Simulation summary

* HfNi4 (P4/mmm): r²SCAN + SOC magnetocrystalline anisotropy energy per unit volume 0.28 MJ/m³, μ₀M_spin 0.14 T
* La2Co3RuAs4 (P-4m2): r²SCAN + SOC magnetocrystalline anisotropy energy per unit volume -0.22 MJ/m³, magnetocrystalline energy -0.23 meV per magnetic atom
* C9H4MnN2O4 (P21/c): r²SCAN + SOC magnetocrystalline anisotropy energy per unit volume 0.038 MJ/m³, magnetocrystalline energy 0.047 meV per magnetic atom
* CsBiMnSe3 (Cmcm): r²SCAN + SOC magnetocrystalline anisotropy energy per unit volume 0.18 MJ/m³, magnetocrystalline energy 0.21 meV per magnetic atom
* NaVSe2 (R-3m): r²SCAN + SOC magnetocrystalline anisotropy energy per unit volume 0.41 MJ/m³, magnetocrystalline energy 0.21 meV per magnetic atom, anisotropy field 3.7 T, magnetic hardness parameter κ 2.57, upper bound on (BH)_max 15 kJ/m³, μ₀M_spin 0.28 T
* AgZn2MnSe4 (I-42m): r²SCAN + SOC magnetocrystalline anisotropy energy per unit volume -0.44 MJ/m³, magnetocrystalline energy -0.52 meV per magnetic atom, μ₀M_spin 0.24 T
* vacancy-ordered double perovskite Cs2RuBr6: r²SCAN + SOC magnetocrystalline anisotropy energy per unit volume 0.36 MJ/m³, magnetocrystalline energy 0.67 meV per magnetic atom
* Mn3Pd4Al (I4/mmm): r²SCAN + SOC magnetocrystalline anisotropy energy per unit volume -0.54 MJ/m³, magnetocrystalline energy -0.13 meV per magnetic atom, μ₀M_spin 0.45 T
* Y6VBi2 (P-62m): r²SCAN + SOC magnetocrystalline anisotropy energy per unit volume -0.10 MJ/m³, magnetocrystalline energy -0.17 meV per magnetic atom
* FePt3Ga (C2/c): r²SCAN + SOC magnetocrystalline anisotropy energy per unit volume 3.86 MJ/m³, magnetocrystalline energy 1.8 meV per magnetic atom, anisotropy field 16 T, magnetic hardness parameter κ 3.56, upper bound on (BH)_max 76 kJ/m³, μ₀M_spin 0.62 T
* KMn2O4 (P-1): r²SCAN + SOC magnetocrystalline anisotropy energy per unit volume 0.80 MJ/m³, magnetocrystalline energy 0.23 meV per magnetic atom
* Fe2Rh5Zn (I4/mmm): r²SCAN + SOC magnetocrystalline anisotropy energy per unit volume 0.58 MJ/m³